First-principles data

compound, symmetry, theory, result
Na₄UO₅, "I4/m, #87", r²SCAN, hole mass (harmonic mean over directions) 3.049 m_e
BaZnSn, "P6₃/mmc, #194", r²SCAN, electron phonon coupling lambda 0.13; three lowest branches share of lambda 28 %; superconducting temperature 0.00 K; superconducting temperature anisotropic 0.00 K; Sommerfeld coefficient with phonon enhancement 1.3 mJ/(K² mol of formula units); states of both spins at Fermi level 0.16 per eV per atom